First-principles data

Q: What does EAM (force field) give for W (Pm-3n) (remark: without LO-TO splitting)?
A: The ω_max(Γ) is 183 cm⁻¹.

Task: estimate the r²SCAN result for CuFe₂Ge₂ (Pmma) (remark: without LO-TO splitting).
Answer: ω_max(Γ) 345 cm⁻¹

Task: estimate the r2SCAN+rVV10 result for MgPbSe₂ (R3m) (remark: without LO-TO splitting).
Answer: ω_max(Γ) 279 cm⁻¹

Q: What does HSE06 give for Ti2ZnAl3 (R-3m) (remark: doubtful: a missing or small moment may come from starting with too little spin, or none; without LO-TO splitting)?
A: The ω_max(Γ) is 542 cm⁻¹.

Task: estimate the LDA result for selenium dioxide (SeO₂) (P4₂/mbc) (remark: without LO-TO splitting).
Answer: ω_max(Γ) 873 cm⁻¹

Task: estimate the PBEsol+D3(BJ)-ATM result for Ag₂KRbSe₂ (P4mm) (remark: without LO-TO splitting).
Answer: ω_max(Γ) 156 cm⁻¹

Task: estimate the r2SCAN+U result for chromium(II,III) fluoride (Cr₂F₅) (C2/c) (remark: without LO-TO splitting).
Answer: ω_max(Γ) 625 cm⁻¹

Task: estimate the PET-OMat-S (machine-learned potential) result for SnGe4C7 (P3m1) (remark: without LO-TO splitting).
Answer: ω_max(Γ) 1051 cm⁻¹

Task: estimate the PET-OMat-S (machine-learned potential) result for Cu₂TlRbH₄ (F-43m) (remark: without LO-TO splitting).
Answer: ω_max(Γ) 1681 cm⁻¹

Task: estimate the rev-vdW-DF2 result for Sn₂PtSrSi (I4mm) (remark: without LO-TO splitting).
Answer: ω_max(Γ) 352 cm⁻¹

Task: estimate the r2SCAN0 result for YPtF7 (P21/c) (remark: without LO-TO splitting).
Answer: ω_max(Γ) 695 cm⁻¹

Task: estimate the SevenNet-l3i5 (machine-learned potential) result for In₂CuAgNi₂ (P3m1) (-3% biaxial strain in the (11-20) plane) (remark: without LO-TO splitting).
Answer: ω_max(Γ) 215 cm⁻¹

Task: estimate the r²SCAN result for UO2Cl2 (Pnma) (remark: without LO-TO splitting).
Answer: ω_max(Γ) 962 cm⁻¹

Q: What does PET-OMat-S (machine-learned potential) give for Cr2Ti3Hf2N7 (R3m) (remark: without LO-TO splitting)?
A: The ω_max(Γ) is 561 cm⁻¹.

Q: What does r²SCAN give for Fr2TcF6 (P-3m1) (remark: without LO-TO splitting)?
A: The ω_max(Γ) is 585 cm⁻¹.

Task: estimate the PBEsol result for Mg₃AsCl₃ (Pm) (remark: without LO-TO splitting).
Answer: ω_max(Γ) 360 cm⁻¹

Q: What does r²SCAN give for Ca₂Ba₃Si₂N₆ (C2/c) (remark: without LO-TO splitting)?
A: The ω_max(Γ) is 828 cm⁻¹.

Q: What does r²SCAN give for MoN (P63/mmc) (+1% uniaxial strain along [0001], other dimensions held) (remark: without LO-TO splitting)?
A: The ω_max(Γ) is 585 cm⁻¹.